DFT results

r2SCAN run on tetragonal SRO [I4/mcm], +1% biaxial strain in the (110) plane finished: lattice strain Δd/d0 of the (110) planes = -0.621 %